Ag2GeTeS2 [Imm2] by r2SCAN+rVV10 and r2SCAN -> k²_max (thickness-shear mode) 4.9 %, largest effective transverse piezoelectric coefficient of a clamped film 0.34 C m⁻², energy harvesting figure of merit in the optimum orientation 1.1 GPa
SnCdAg2Se2S2 [C2] by r2SCAN+rVV10 and r2SCAN -> k²_max (thickness-shear mode) 5.0 %, largest effective transverse piezoelectric coefficient of a clamped film 0.39 C m⁻², energy harvesting figure of merit in the optimum orientation 1.5 GPa
WMg2AgO6 [P1] by r2SCAN and HSE06 -> k²_max (thickness-shear mode) 19.6 %, largest effective transverse piezoelectric coefficient of a clamped film 1.86 C m⁻², energy harvesting figure of merit in the optimum orientation 14.5 GPa
Be5Pt [F-43m] by r2SCAN -> k²_max (thickness-shear mode) 0.1 %, largest effective transverse piezoelectric coefficient of a clamped film 0.17 C m⁻², energy harvesting figure of merit in the optimum orientation 0.11 GPa
Ag3PSe4 [Pmn2_1] by r2SCAN -> k²_max (thickness-shear mode) 3.8 %, largest effective transverse piezoelectric coefficient of a clamped film 0.39 C m⁻², energy harvesting figure of merit in the optimum orientation 1.4 GPa
Co2VScSb2 [Pmn2_1] by r2SCAN -> k²_max (thickness-shear mode) 7.4 %, largest effective transverse piezoelectric coefficient of a clamped film 1.29 C m⁻², energy harvesting figure of merit in the optimum orientation 5.9 GPa
Sm3CuSnS7 [P63] by r2SCAN -> k²_max (thickness-shear mode) 14.7 %, largest effective transverse piezoelectric coefficient of a clamped film 1.08 C m⁻², energy harvesting figure of merit in the optimum orientation 7.6 GPa
SnScCo2O6 [R3] by r2SCAN+U and HSE06 -> k²_max (thickness-shear mode) 1.5 %, largest effective transverse piezoelectric coefficient of a clamped film 0.54 C m⁻², energy harvesting figure of merit in the optimum orientation 2.7 GPa